| compound | space group | case | method | remark | result |
|---|---|---|---|---|---|
| O16Sn7Ti | Immm | Al replacing Ti | r2SCAN with HSE06 band edges | further charges may be stable | emission width at 300 K (electron capture at charge 0) 0.65 eV |
| tetragonal BaO3Ti | P4mm | Mo replacing Ti | r2SCAN with HSE06 band edges | further charges may be stable; By its imaginary polar vibration the perfect crystal would distort at 0 K, and these numbers are for the undistorted form | emission width at 300 K (hole capture at charge +1) 0.64 eV |
| chalcopyrite As2SiZn | - | P replacing Si | r2SCAN with HSE06 band edges | - | emission width at 300 K (hole capture at charge 0) 0.24 eV |
| Zn3BeTe4 | I-42m | Al on Zn's site, site 4d at 0 0.5 0.25 | r2SCAN+rVV10 with HSE06 band edges | - | emission width at 300 K (hole capture at charge -1) 0.42 eV |
| FeSSb | P2_1/c | O replacing S | r2SCAN with HSE06 band edges | - | emission width at 300 K (hole capture at charge 0) 0.26 eV |
| O3SrTi | R-3c | Ti monovacancy | r2SCAN with HSE06 band edges | further charges may be stable; By its imaginary polar vibration the perfect crystal would distort at 0 K, and these numbers are for the undistorted form | emission width at 300 K (electron capture at charge +1) 0.79 eV |
| Hf3O8Sn | P2 | native Hf interstitial | r2SCAN with HSE06 band edges | further charges may be stable | emission width at 300 K (hole capture at charge +2) 0.68 eV |
| CsK2Sb | Fm-3m | O replacing Sb | r2SCAN+rVV10 with HSE06 band edges | - | emission width at 300 K (hole capture at charge 0) 0.33 eV |
| Ca3O6W | P2_1/c | N replacing O, site 4e at 0.26 0.73 0.43 | r2SCAN with HSE06 band edges | - | emission width at 300 K (electron capture at charge 0) 0.76 eV |
| Cs3Tb2DyS6 | C2/m | V on Dy's site | r2SCAN+rVV10 with HSE06 band edges | - | emission width at 300 K (hole capture at charge -1) 0.40 eV |
| zircon-type O4ScV | I4_1/amd | Si replacing vanadium | HSE | further charges may be stable | emission width at 300 K (electron capture at charge 0) 0.73 eV |
| defect chalcopyrite Al2HgSe4 | - | antisite Se on the Al sublattice, site 2b at 0 0 0.5 | r2SCAN with HSE06 band edges | further charges may be stable | emission width at 300 K (hole capture at charge 0) 0.42 eV |
| MgSeO4 | Cmcm | Mg vacancy | r2SCAN with HSE06 band edges | - | emission width at 300 K (electron capture at charge -1) 0.79 eV |
| CaGeO5Zr | P-1 | Al replacing Zr, site 1a at 0 0 0 | r2SCAN with HSE06 band edges | further charges may be stable | emission width at 300 K (electron capture at charge 0) 0.77 eV |
| Cl2NbSe2 | P-1 | Nb monovacancy | r2SCAN+rVV10 with HSE06 band edges | further charges may be stable | emission width at 300 K (hole capture at charge -2) 0.37 eV |
| Cd2MgTe3 | Cc | Cd monovacancy, site 4a at 0.0 0.25 0.5 | r2SCAN+rVV10 with HSE06 band edges | further charges may be stable | emission width at 300 K (electron capture at charge -1) 0.29 eV |
| stannite CdCu2Se4Sn | I-42m | Sn monovacancy | r2SCAN with HSE06 band edges | - | emission width at 300 K (hole capture at charge +1) 0.18 eV |
| BeCd4S5 | I-4 | Be monovacancy | r2SCAN with HSE06 band edges | further charges may be stable | emission width at 300 K (electron capture at charge -1) 0.38 eV |
| La2O7Si2 | C2/m | N replacing O, site 2c at 0 0 0.5 | r2SCAN with HSE06 band edges | - | emission width at 300 K (electron capture at charge 0) 0.78 eV |
| diamond cubic Si | Fd-3m | H on Si's site | r2SCAN with HSE06 band edges | - | emission width at 300 K (electron capture at charge +1) 0.26 eV |
| F8Sc2Sr | C2/m | Mg replacing Sc | r2SCAN with HSE06 band edges | - | emission width at 300 K (electron capture at charge 0) 0.93 eV |
| Mg2TeSe | P3m1 | Se vacancy | r2SCAN+rVV10 with HSE06 band edges | - | emission width at 300 K (electron capture at charge +1) 0.51 eV |
| stibnite-type BiSbSe3 | - | Te replacing Sb | r2SCAN+rVV10 with HSE06 band edges | - | emission width at 300 K (hole capture at charge -1) 0.30 eV |
| Cu10S13Te4 | Cm | Cl replacing S, site 4b at 0.37 0.37 0.52 | r2SCAN with HSE06 band edges | further charges may be stable | emission width at 300 K (hole capture at charge -1) 0.17 eV |